Computed values

r²SCAN gives cubic CrMnFeGa (space group F-43m, No. 216) a spontaneous magnetization of 0.006 T and a spin polarization of the density of states at the Fermi level of 91 %.